Computed values

[r²SCAN] InCu in C2/m: real part of the dielectric function at 633 nm = -17, imaginary part of the relative permittivity at 633 nm = 35
[r²SCAN] PtSc2P in Amm2: real part of the dielectric function at 633 nm = 13, imaginary part of the relative permittivity at 633 nm = 14
[r²SCAN+rVV10] La2YZrO in P4/mmm: real part of the dielectric function at 633 nm = -11, imaginary part of the relative permittivity at 633 nm = 19
[r²SCAN] NiTmC2 in Amm2: real part of the dielectric function at 633 nm = 8.6, imaginary part of the relative permittivity at 633 nm = 15